Calculated properties

When RbNpO3 [Pm-3m] is calculated with DFT-r2SCAN, the sizes of spin moments (with spin-orbit coupling, Np) is 1.70 μB and the net spin moment (with spin-orbit coupling) is 1.87 μB per formula unit.

We ran r²SCAN+U+rVV10 on TlMnPuCl6 [P-31c] and found that its sizes of spin moments (with spin-orbit coupling, Mn) is 4.49 μB, its sizes of spin moments (with spin-orbit coupling, Pu) is 4.54 μB and its net spin moment (with spin-orbit coupling) is 0.14 μB per formula unit.

We ran r²SCAN+rVV10 on SrUI6 [C2/c] and found that its sizes of spin moments (with spin-orbit coupling, U) is 1.93 μB and its net spin moment (with spin-orbit coupling) is 1.92 μB per formula unit.

We ran r²SCAN+rVV10 on Rb3ThNp3Se8 [C2/m] and found that its sizes of spin moments (with spin-orbit coupling, Np) is 3.59 μB and its net spin moment (with spin-orbit coupling) is 11.64 μB per formula unit.

When KInPuCl5 [P-1] is calculated with r²SCAN+rVV10, the sizes of spin moments (with spin-orbit coupling, Pu) is 4.53 μB and the net spin moment (with spin-orbit coupling) is 4.86 μB per formula unit.

When RbMnIBr2 [P21/m] is calculated with r²SCAN+U+rVV10, the sizes of spin moments (with spin-orbit coupling, Mn) is 4.42 μB.

We ran r²SCAN+U on Mn2ZrWO8 [Cmmm] and found that its sizes of spin moments (with spin-orbit coupling, Mn) is 3.36 μB.

When AgMnTe2 [P1] is calculated with r²SCAN+rVV10, the sizes of spin moments (with spin-orbit coupling, Mn) is 3.93 μB.

When Fr3NbF7 [Cm] is calculated with DFT-r2SCAN, the sizes of spin moments (with spin-orbit coupling, Nb) is 0.51 μB and the net spin moment (with spin-orbit coupling) is 1.00 μB per formula unit.

When Ca3PuN4 [C2/m] is calculated with DFT-r2SCAN, the sizes of spin moments (with spin-orbit coupling, N) is 0.09 μB and the net spin moment (with spin-orbit coupling) is 0.91 μB per formula unit.

When PdPaF6 [P-1] is calculated with r²SCAN+rVV10, the sizes of spin moments (with spin-orbit coupling, Pd) is 0.78 μB and the net spin moment (with spin-orbit coupling) is 0.99 μB per formula unit.

We ran r²SCAN+rVV10 on MnVTe3 [P21/m] and found that its sizes of spin moments (with spin-orbit coupling, Mn) is 4.01 μB, its sizes of spin moments (with spin-orbit coupling, V) is 2.19 μB, its sizes of spin moments (with spin-orbit coupling, Te) is 0.16 μB and its net spin moment (with spin-orbit coupling) is 6.06 μB per formula unit.